With r²SCAN, we obtain for Ba5Ga2Al3Ge in P-6m2 a formation energy relative to the convex hull of 0.0 meV per atom, an atomisation energy per atom of 3.26 eV per atom, a total DOS at the Fermi energy of 0.24 per eV per atom, a bare linear specific-heat coefficient γb of 6.3 mJ/(mol K²) and a density of 4.85 g/cm³.